First-principles data

Within r²SCAN+rVV10, Chevrel-phase AgMo6Se8 is found to have a net magnetization of 0.00 μB per atom.
Within r2SCAN, RuBeP in P4/nmm is found to have a theoretical density of 6.88 g/cm³, an energy of cohesion of 4.73 eV atom⁻¹ and a DOS at the Fermi level of 0.46 per eV per atom.